According to r²SCAN, orthorhombic ZrSnO₄ in Cmmm has a formation energy of -2.76 eV per atom.
According to r²SCAN, BaTiIrO6 in P312 (at 300 K) has a median free path (heat carriers) of 17 nm, a median speed (heat carriers) of 2.5 km/s and a median lifetime (heat carriers) of 7.4 ps.